Task: estimate the PBEsol+DMFT result for a thin film exposing the (100) face of iron digermanide (FeGe2) (approx. thickness 9 Å, Sn instead of the outermost Ge).
Answer: electronic specific-heat coefficient γ 20.793 mJ/(mol K²)

Task: estimate the r2SCAN+rVV10 result for ordered WSe$_{0.5}$S$_{1.5}$ in P-6m2.
Answer: Cv (T = 50 K) 11.1 J/(mol K), Cv (T = 100 K) 30.3 J/(mol K), Cv (T = 200 K) 55.2 J/(mol K), Cv (T = 298 K) 64.5 J/(mol K), Cv (T = 600 K) 72.0 J/(mol K) and Cv (T = 1000 K) 73.8 J/(mol K)

Q: What does r2SCAN, harmonic give for ordered Sn$_{0.75}$Si$_{0.25}$O$_{2}$ in Immm (element: Si)?
A: The edge wavenumber ratio ν$_{high}$/ν$_{low}$ for the first gap in the r2SCAN lattice vibration spectrum (1 in the absence of a gap) is 1, the DFT-r2SCAN zero point energy is 78.1 meV atom⁻¹, the vib. entropy (298 K, r2SCAN) is 47.1 J/(mol K), the mean vibration frequency of silicon atoms with the r²SCAN meta-GGA is 416 cm^-1, the r²SCAN average force constant of silicon is 335 N/m and the RMS displacement of Si along one axis at 0 K (r2SCAN) is 0.0427 Å.

Q: What does r²SCAN give for GaPt$_{2}$Ti in P6$_{3}$/mmc?
A: The formation energy relative to the convex hull is 0.0 meV atom⁻¹, the cohesive energy is 5.62 eV/atom, the total DOS at the Fermi energy is 0.48 per eV per atom, the γ$_{bare}$ is 4.48 mJ/(mol K²), the volumetric mass density is 13.18 g/cm^3 and the energy of formation including the spin-orbit interaction is -0.884 eV/atom.

Q: What does PBEsol give for CaS$_{3}$Sr$_{2}$ in P-3m1?
A: The S at 298.15 K is 192.48 J/(mol K).

Task: estimate the r²SCAN result for IO$_{6}$RaTl in P312.
Answer: Cv (T = 50 K) 51.3 J/(mol K), Cv (T = 100 K) 89.1 J/(mol K), Cv (T = 200 K) 143.1 J/(mol K), Cv (T = 298 K) 175.5 J/(mol K), Cv (T = 600 K) 208.8 J/(mol K) and Cv (T = 1000 K) 218.7 J/(mol K)

Q: What does r2SCAN+rVV10 give for Ac$_{2}$C$_{2}$I in C2/c?
A: The formation energy relative to the convex hull is 0.0 meV atom⁻¹, the cohesive energy is 5.71 eV/atom, the total DOS at the Fermi energy is 0.34 per eV per atom, the γ$_{bare}$ is 4.00 mJ/(mol K²), the volumetric mass density is 7.72 g/cm^3 and the energy of formation including the spin-orbit interaction is -0.784 eV/atom.

Q: What does PBEsol+DMFT give for ordered Ta$_{0.5}$Nb$_{0.5}$Sn$_{2}$ in I422 (+1.5% (110) biaxial strain)?
A: The electronic specific-heat coefficient γ is 4.881 mJ/(mol K²).